DFT results

Formula; Symmetry; Functional; Remark; Result
AuFeKI₅; No. 15; r²SCAN+U+rVV10; -; "3p orbital population per K atom (occupied states) 6.0; centroid of the occupied K 3p PDOS (E_VBM = 0) -13.19 eV; 3d orbital population per Fe atom (occupied states) 6.1; centroid of the occupied Fe 3d PDOS (E_VBM = 0) -5.44 eV; 5d orbital population per Au atom (occupied states) 9.7; centroid of the occupied Au 5d PDOS (E_VBM = 0) -2.28 eV"
Au₄AgPt₄; No. 139; r2SCAN; metallic, and in good metals electrons carry most of the heat; "B/G ratio 4.98; speed of longitudinal sound waves 3.59 km/s; sound velocity v_T (shear mode) 1.43 km/s; mean sound speed 1.62 km/s; Θ_D 189 K; minimum lattice contribution to the thermal conductivity 0.56 W/(m K)"
In₃Sr; No. 166; LDA; -; "DOS near E_F (about ±0.2 eV) 0.386 states/eV per atom; Fermi-surface average of v_F 7.304 10⁵ m/s"
Cr5Te2Se6; C2/m; r2SCAN; -; "mean Bader basin volume V_Bader of Cr 11.0 Å3; mean Bader basin volume V_Bader of Te 32.4 Å3; mean Bader basin volume V_Bader of Se 27.4 Å3"